| formula | space group | method | onset temperature of phonon stability (SCPH, ML potential corrected to r²SCAN) [K] | lattice anharmonicity σ at room temperature (SCPH with an r²SCAN-corrected force field, zero-point effects omitted) | lowest static phonon frequency among unit-cell-doubling modes at room temperature from SCPH using an r²SCAN-corrected interatomic potential [cm-1] | static frequency of the lowest Γ-point optical phonon at room temperature from SCPH with an r2SCAN-corrected potential [cm-1] | minimum static SCPH frequency in the supercell at room temperature with a machine-learned potential corrected to r2SCAN [cm-1] | vibrational entropy at 300 K by SCPH in a potential corrected to r2SCAN [J/(mol K)] |
|---|---|---|---|---|---|---|---|---|
| La$_{2}$O$_{5}$Ti | Pnma, No. 62 | self-consistent phonons (a learned potential corrected by r2SCAN, on DFT's structure as the potential relaxed it when warm) | 0.0 | 0.23 | 41 | 52 | 41 | 175.2 |
| wurtz-stannite AgCd$_{2}$GaS$_{4}$ | - | self-consistent phonons (a learned potential corrected by r2SCAN, on DFT's structure as the potential relaxed it when warm) | 0.0 | 0.27 | 31 | 35 | 31 | 282.4 |
| Al$_{2}$CaP$_{2}$ | P6$_{3}$/mmc, No. 194 | self-consistent phonons (a learned potential corrected by r2SCAN, on DFT's structure as the potential relaxed it when warm) | 0.0 | 0.18 | 41 | 68 | 41 | 119.0 |